compound	space group	functional	result
Sn2SbTe	R3m	r2SCAN+rVV10	exfoliation energy per unit area 31.8 meV/Å²; E_exf per atom 124 meV atom⁻¹; interlayer binding energy for an energetically more favourable stacking 41.5 meV/Å²; single-layer electronic density of states at the Fermi energy 0.81 per eV per atom; vacuum level difference between the two sides of the monolayer 0.09 eV
MgSrAsI	R-3m	r2SCAN+rVV10	exfoliation energy per unit area 11.4 meV/Å²; E_exf per atom 25 meV atom⁻¹; interlayer binding energy for an energetically more favourable stacking 11.7 meV/Å²